{"compound": "ZnMn4O8 (01-12) surface", "space_group": "R-3m", "system": "outermost layer O, subsurface Mn2O2", "method": "DFT (r2SCAN)", "E_vac − EF [eV]": 5.9}
{"compound": "V2Ru3Zn (100) surface", "space_group": "P4/mmm", "system": "outermost layer half a layer of Ru, subsurface V2Zn", "method": "DFT (r2SCAN)", "E_vac − EF [eV]": 3.8}
{"compound": "CoPTe", "space_group": "Pmn21", "system": "(100) surface, 3.6 Å film", "method": "DFT-PBEsol", "E_vac − EF [eV]": 4.6}
{"compound": "Sr3Nb4O12", "space_group": "Im-3", "system": "(100) surface, ending in Sr3O4 over 2 O", "method": "DFT (r2SCAN)", "E_vac − EF [eV]": 1.8}
{"compound": "TiAuAl", "space_group": "F-43m", "system": "(110) surface, 12.8 Å film", "method": "r²SCAN+SOC", "E_vac − EF [eV]": 4.2}
{"compound": "TaNb2Se (001) surface", "space_group": "P4/nmm", "method": "DFT-PBEsol", "E_vac − EF [eV]": 4.0}
{"compound": "WMo3", "space_group": "P4/mmm", "system": "(001) surface, ending in Mo over W", "method": "DFT (r2SCAN)", "E_vac − EF [eV]": 3.8}
{"compound": "Hf2Nb2CN3 (110) surface", "space_group": "P2/m", "system": "thickness t = 10.7 Å", "method": "HISS", "E_vac − EF [eV]": 3.7}
{"compound": "AlCr5Se8 (111) surface", "space_group": "F-43m", "system": "outermost layer half a layer of Cr, subsurface Cr and 4 Se", "method": "DFT (r2SCAN)", "E_vac − EF [eV]": 4.8}
{"compound": "Mn7Cu2Ga3 (132) surface", "space_group": "Immm", "method": "DFT (r2SCAN)", "E_vac − EF [eV]": 4.4}
{"compound": "W3MoS4Te4", "system": "Cl replacing S (site 2 of 2) in a sheet, sublattice concentration 1/12", "method": "r²SCAN+D3(BJ)", "remark": "doubtful", "E_vac − EF [eV]": 3.9}
{"compound": "LiMnNiGe (210) surface", "space_group": "F-43m", "method": "DFT (r2SCAN)", "E_vac − EF [eV]": 3.6}